Computed values

* Cs2CrSe2S (C2/c): r2SCAN+rVV10 shifted to the HSE06 gap computed blueshift of the absorption onset from the bandgap 0.04 eV, direct absorption edge (α = 10 μm⁻¹) 1.89 eV, direct absorption coefficient at 589 nm 8.0 per μm, ideal solar conversion efficiency of a 0.5 micron thick PV cell without phonon-assisted absorption 25.3 %
* C16H12Cl2HgN4O2 (P-1): r2SCAN+rVV10 absolute value of the nuclear quadrupole coupling constant of chlorine 37.4 MHz, highest zero-field quadrupole resonance frequency of the Cl nuclei 18.9 MHz